Eu1 I6 Sn2 (R-3m)
functional: r²SCAN+rVV10
opposite-spin valence band edge below the VBM: 1.80 eV
absolute difference between majority- and minority-spin CBM energies: 0.00 eV

MnC₄H₄O₄·4H₂O (P-1)
functional: r²SCAN+U+rVV10
opposite-spin valence band edge below the VBM: 1.36 eV
absolute difference between majority- and minority-spin CBM energies: 0.08 eV

Al2 Am1 Br8 (P2/c)
functional: r²SCAN+rVV10
opposite-spin valence band edge below the VBM: 3.07 eV
absolute difference between majority- and minority-spin CBM energies: 0.25 eV

C₄H₁₂Cl₂CuN₂₀ (P4nc)
functional: r²SCAN+rVV10
opposite-spin valence band edge below the VBM: 0.41 eV
absolute difference between majority- and minority-spin CBM energies: 2.03 eV

Cl8 K5 Ti1 (Cmmm)
functional: r²SCAN+U+rVV10
opposite-spin valence band edge below the VBM: 1.72 eV
absolute difference between majority- and minority-spin CBM energies: 0.65 eV

CsAg2HfF8 (C2/m)
functional: r2SCAN
opposite-spin valence band edge below the VBM: 0.31 eV
absolute difference between majority- and minority-spin CBM energies: 3.27 eV

Eu1 I1 K2 O6 (Fm-3m)
functional: r2SCAN
opposite-spin valence band edge below the VBM: 0.13 eV
absolute difference between majority- and minority-spin CBM energies: 2.96 eV

Cl9 Na2 O2 Pr4 (P2₁/m)
functional: r2SCAN
opposite-spin valence band edge below the VBM: 4.40 eV
absolute difference between majority- and minority-spin CBM energies: 0.01 eV